First-principles data

| formula | symmetry | case | method | lowest optical phonon at the zone centre (negative if imaginary) [cm⁻¹] |
|---|---|---|---|---|
| GaMoO4F | P4/nmm | P = 8 GPa | HSE06 hybrid DFT | -120.1 |